First-principles data

- CCdHf2 [R3m, #160]: HSE03 volume of the conventional unit cell (hexagonal axes, 12 atoms) 213.4 Å³
- Ba2O6PbTi [Amm2, #38]: MACE-MPA-0 (machine-learned potential) unit cell volume 305.7 Å³, number of atoms in the cell 20
- In3Pt4Sn [I4/mmm, #139]: PET-OMAD-S (machine-learned potential) unit cell volume (Z = 2) 282.6 Å³
- NbV6 [R-3, #148]: HSEsol (remark: doubtful: it relaxed to a cell whose proportions differ from the given one's by over 8%) cell volume (hexagonal axes) 282.2 Å³, number of formula units Z 3